Compound  Space group  Theory  Remark  θCW [K]
MgCrV(PO4)2F2  P1  r2SCAN+U  -  6.4
Ti2ScSb  Cmcm  r2SCAN  The state that began with all its spins parallel has lost its moments, and lies 4.0 meV per spin above this order in r2SCAN, which is far less than parallel spins do in the model. So its spins don't follow the model, and none of these values can be relied on  -437